Computed values

r²SCAN predicts that RhInSb (space group F-43m) has an interband ε2 (3 eV) of 8.4 and an interband ε2 (5 eV) of 10.